formula  space group  functional  theoretical bandgap energy [eV]
Mg2SbN  R-3m  hybrid DFT (HSE06)  0.00